DFT-r2SCAN predicts that LiLuMgN2 (P2/m, monoclinic) has a net moment of 0.00 μB/formula unit.
vdW-DF-cx predicts that V2S3Te (P3m1, trigonal) (remark: another spin order may be lower) has a net magnetic moment of 1.23 μB/formula unit.